CoAuSn4, slab cut parallel to the (10-10) plane, ~8 Å thick ({211} of the parent cubic lattice), outermost Sn replaced by Sb
functional: DFT-r2SCAN
remark: doubtful: a label or description may not fit the structure that was computed
density of states within about 0.2 eV of the Fermi energy: 0.497 states/eV per atom

Mg3Rh2PdSn3 (P-62m, #189)
functional: DFT-r2SCAN
absorption cross section per particle volume (C_abs/V) for a small sphere immersed in water, 400 to 700 nm: 16 μm²/μm³
absorption cross section per particle volume (C_abs/V) for a small sphere immersed in water, 700 to 1350 nm: 5.6 μm²/μm³

FePt2Ni (P4/mmm), +1.5% biaxial strain in the (001) plane
functional: rMS-RPBEl
volume: 13.5 Å3/atom

La4RuZn2 (C2/m, #12), cobalt-for-ruthenium substitution, 1 in every 4 substituted
functional: BEEF-vdW
density of states within about 0.4 eV of the Fermi energy: 0.980 states/eV per atom

FrLuTe2 (P6_3/mmc, #194)
functional: DFT-r2SCAN
static k value: 11.9

LaHgGe (C2/m, #12)
functional: DFT-r2SCAN
colour parameter L*: 72
CIELAB red-green coordinate a*: 2
CIELAB b*: -2
chroma in the CIE L*a*b* colour space: 3

ordered SrSe0.2S0.8 (C2/m, #12), nitrogen-for-sulfur substitution, 4i position, fractional coordinates 0.2, 0, 0.3
functional: r²SCAN+rVV10 with HSE06 band edges
remark: further charges may be stable
(+2/0) CTL above the VBM: 0.59 eV
(+2/0) CTL below the CBM: 2.70 eV
(0/-1) CTL above the VBM: 1.65 eV
(0/-1) CTL below the CBM: 1.64 eV

TlCrO4F (C2/m, #12)
functional: DFT-r2SCAN
Vzz(F): -9.53 ×10²¹ V/m²
EFG asymmetry parameter η at the F site: 0.93

Pd7Ga3 (C2/m)
functional: DFT-r2SCAN
11 component of the elastic stiffness tensor in Voigt notation: 241 GPa
12 component of the elastic stiffness tensor in Voigt notation: 151 GPa
13 component of the elastic stiffness tensor in Voigt notation: 120 GPa
22 component of the elastic stiffness tensor in Voigt notation: 243 GPa
23 component of the elastic stiffness tensor in Voigt notation: 132 GPa
33 component of the elastic stiffness tensor in Voigt notation: 224 GPa

TiP2O6F2 (P-3, #147)
functional: HSE06+D3
remark: doubtful: two programs disagree under rVV10
lattice constant c: 6.288 Å

(110) HfRhNiSn surface (F-43m, #216), 4.5 Å thick film
functional: r²SCAN+rVV10
surface energy: 1.72 J m-2

Ba2MnPt3Sn4 (P-4m2, #115)
functional: r²SCAN+SOC
magnetic anisotropy constant K: 0.20 MJ/m³
spin magnetization: 0.18 T

AgTlSiSe4 (I-4, #82)
functional: DFT-PBEsol
Debye temperature from elastic constants: 190.4 K

TiCrB4 (Immm, #71)
functional: DFT-r2SCAN
colour parameter L*: 78
CIELAB red-green coordinate a*: 1
CIELAB b*: 5
chroma in the CIE L*a*b* colour space: 5

NbTaRuC (P-6m2, #187)
functional: DFT-HSE06
formation energy: -0.50 eV atom⁻¹

(11-20) BaSn3O4 surface (P-62c, #190), top layer a half-occupied layer of Sn, then Sn, a half-occupied layer of O, O, a half-occupied layer of Sn and BaO and, on the other side, top layer a half-occupied layer of Sn, then a half-occupied layer of O, a half-occupied layer of Sn and BaO
functional: DFT-r2SCAN
avg. surface energy γs: 0.46 J m-2
unoccupied surface-state position below the conduction band edge: 0.34 eV
mean direction-averaged surface stress (tensile positive): 0.2 N/m

LiGeBiTe3 (P3m1, #156)
functional: GAM
remark: doubtful
average high-frequency dielectric constant: 15.51
directionally averaged long-wavelength refractive index: 3.938

ordered Cs1.5Na0.5CuCl3 (P-3m1, #164)
functional: r²SCAN+rVV10
ΔE_hull: 96 meV atom⁻¹
cohesion energy: 3.30 eV atom⁻¹
mass density: 2.98 g/cm³

Li6NBrCl2 (C2/m)
functional: DFT-r2SCAN
volume: 17.1 Å3/atom

In2AlP3 (I-4m2, #119)
functional: DFT-HSE06
lattice contribution to the thermal conductivity at 300 K, maximum over all directions (Boltzmann transport, HSE06): 40.34 W/m-K

HfPd4Zn (F-43m, #216)
functional: PET-OMat-S (machine-learned potential)
formation energy: -0.41 eV atom⁻¹

CaLa3Bi4 (Pm-3m, #221)
functional: r²SCAN+rVV10
Ca 3d partial density of states at the Fermi level per eV per Ca atom: 0.26
La 5d partial density of states at the Fermi level per eV per La atom: 0.25
La 4f partial density of states at the Fermi level per eV per La atom: 0.10
Bi 6s partial density of states at the Fermi level per eV per Bi atom: 0.002
Bi 6p partial density of states at the Fermi level per eV per Bi atom: 0.79

strontium peroxide (SrO2) (C2/c, #15), nitrogen-for-oxygen substitution
functional: r²SCAN with HSE06 band edges
zero-phonon energy for hole capture at a centre of charge -1: 3.11 eV
lattice reorganization energy λ (h⁺ capture, initial q = -1): 1.41 eV
average phonon energy ⟨ħω⟩ for hole trapping at a defect of charge -1: 73 meV
lower limit on the Huang–Rhys factor for hole capture by a center of charge -1: 19.3
classical hole capture barrier (q = -1): 0.51 eV
peak emission energy Eem for hole capture at charge -1 (if radiative): 1.70 eV

I-42d MgSiAs2(101) on I-42d CdGeAs2(101), fit 2
functional: r²SCAN+rVV10
remark: not checked against measurements
valence band offset of MgSiAs2 with respect to CdGeAs2: -0.61 eV
conduction band offset of MgSiAs2 with respect to CdGeAs2: 0.72 eV